Simulation summary

r2SCAN+U+rVV10 run on Fr2MoBr6 [Fm-3m] finished: volume = 35 Å³/atom
r²SCAN run on MnFeAl [I4mm] finished: resistivity times mean free path along worst axis = 11.4 ×10⁻¹⁶ Ω m², spin polarisation of current = 74 %
r²SCAN run on BaMg6Zn2 [P4/mmm] finished: nearest neighbours (Zn–Zn) = 2.65 Å, nearest neighbours (Mg–Zn) = 2.84 Å, nearest neighbours (Mg–Mg) = 3.14 Å, nearest neighbours (Ba–Zn) = 3.56 Å
r²SCAN run on HoCoGa5 [P4/mmm] finished: mean Bader charge (Ho) = 1.38 e, mean Bader charge (Co) = -0.57 e, mean Bader charge (Ga) = -0.16 e
r2SCAN with spin–orbit coupling run on TlPt2S3 [P-3m1], holes (remark: The undoped crystal's own electrons and holes change the coefficient by 10 μV/K or more up to 10¹⁹ per cm³ at 900 K, and the second set's often at heavier doping and lower temperature too. Those values hang on the gap, and on giving electrons and holes the same relaxation time. r2SCAN usually makes a gap too narrow. HSE06 gives these bands a gap of 1.51 eV) finished: Seebeck coefficient at 300 K (doping 1e+18 per cm³) = 564 μV/K, Seebeck coefficient at 300 K (doping 1e+19 per cm³) = 368 μV/K, Seebeck coefficient at 300 K (doping 1e+20 per cm³) = 195 μV/K, Seebeck coefficient at 300 K (doping 1e+21 per cm³) = 88 μV/K
r2SCAN with spin–orbit coupling run on AgPbBiCl6 [P-31c] finished: valence spin splitting = 0.00 meV, valence spin splitting coefficient α = 0.00 eV Å, conduction spin splitting = 0.00 meV, conduction spin splitting coefficient α = 0.00 eV Å
r2SCAN+U run on Y2MnCrO6 [P21/c] finished: field gradient Vzz (Cr) = -4.25 ×10²¹ V/m², field gradient's asymmetry (Cr) = 0.36, quadrupole coupling size (Cr) = 15.4 MHz, highest NQR line (Cr) = 7.87 MHz
r2SCAN+rVV10 run on MgAu2HF11 [P21/c] finished: hole density of states mass = 10 m_e, effective density of valence states at 300 K = 8.1e+20 per cm³, distance to the next valence band = 0.00 eV
GGA-PBEsol run on K2SeCl4 [I4/mmm], at the lattice parameters of K2TeCl4 finished: lowest optical phonon at the zone centre (negative if imaginary) = 51.98 cm⁻¹
r2SCAN+rVV10 run on C16H16O14U [P-1] finished: elastic constant (C11) = 44.0 GPa, elastic constant (C12) = 17.2 GPa, elastic constant (C13) = 18.5 GPa, elastic constant (C22) = 18.8 GPa, elastic constant (C23) = 11.7 GPa, elastic constant (C33) = 89.9 GPa
BEEF-vdW run on RuZn6 [Fm-3m], Cu-on-Zn substitution (CuZn), sublattice concentration 1/24 finished: density of states within about 0.4 eV of the Fermi level = 0.337 states/eV per atom
LDA run on K2MnGeF6 [R-3], spin spiral, turn angle 120° finished: largest spin moment on one atom = 4.081 μB, energy relative to the parallel start = -5.641 meV per Mn atom